Calculated properties

| crystal | symmetry | case | theory | remark | result |
|---|---|---|---|---|---|
| Cu$_{10}$AlSn | P$\bar{6}$2m | - | r2SCAN | - | DOS near E$_{F}$ (about ±0.4 eV) 0.291 states/eV per atom |
| Co$_{6}$TiSi$_{4}$ | P$\bar{6}$m2 | at 8 GPa | TASK | - | DOS near E$_{F}$ (about ±0.4 eV) 0.620 states/eV per atom |
| Sc$_{6}$As$_{2}$PSe$_{3}$ | C2/m | +1.2% uniaxial strain along [100] | r²SCAN+D3(BJ) | - | DOS near E$_{F}$ (about ±0.4 eV) 0.393 states/eV per atom; strain energy per atom 1.374 meV per atom; uniaxial stress (+ tensile, − compressive) 1.855 GPa |
| hexagonal Ti$_{3}$Sn | - | Pt substituting for Sn, 5.56% Pt | r2SCAN | doubtful: the average over energy may be far from the value at the Fermi level itself, and can even change the other way | DOS near E$_{F}$ (about ±0.4 eV) 1.095 states/eV per atom |